First-principles data

When CrGaO6Sn (P42nm, No. 102) is calculated with r2SCAN+U, the one-dimensional r.m.s. amplitude of vibration of gallium atoms at 298 K is 0.069 Å, the one-dimensional r.m.s. amplitude of vibration of chromium atoms at 298 K is 0.065 Å, the one-dimensional r.m.s. amplitude of vibration of tin atoms at 298 K is 0.062 Å and the one-dimensional r.m.s. amplitude of vibration of oxygen atoms at 298 K is 0.072 Å.